Computed values

RuCoNi2Si8 [R-3m, rhombohedral]; PBEsol+DMFT; Sommerfeld coefficient: 7.57 mJ/(mol K²)
Rb2PdPtO4 [C2, monoclinic], C2 order; PBEsol+DMFT; Sommerfeld coefficient: 31.224 mJ/(mol K²)
HfNbSi2C4 [P3m1, trigonal]; PBEsol+DMFT; Sommerfeld coefficient: 8.584 mJ/(mol K²)
TiPdAu2 [Pmmn, orthorhombic]; PBEsol+DMFT; Sommerfeld coefficient: 6.984 mJ/(mol K²)
Hf15Ru [Pm-3m, cubic]; PBEsol+DMFT; Sommerfeld coefficient: 52.99 mJ/(mol K²)
Ti2Mn2Ni2GaAl [P-4m2, tetragonal]; PBEsol+DMFT; Sommerfeld coefficient: 4.560 mJ/(mol K²)
Rh4Zn3Al [I4/mmm, tetragonal]; PBEsol+DMFT; Sommerfeld coefficient: 8.392 mJ/(mol K²)
Pt4AuNi5 [P4/mmm, tetragonal]; PBEsol+DMFT; Sommerfeld coefficient: 69.56 mJ/(mol K²)
Hf2V2CN3 [Cmmm, orthorhombic]; PBEsol+DMFT; Sommerfeld coefficient: 17.920 mJ/(mol K²)
Ti3RuCoCu [I4/mmm], -1.5% biaxial strain in the (001) plane; PBEsol+DMFT; Sommerfeld coefficient: 22.662 mJ/(mol K²)
Co3CuAl2 [P3m1, trigonal], at 1.5 GPa; PBEsol+DMFT; Sommerfeld coefficient: 42.366 mJ/(mol K²)
NbRuO4 [Pmn21, orthorhombic], 2 + 2 superlattice; PBEsol+DMFT; Sommerfeld coefficient: 11.376 mJ/(mol K²)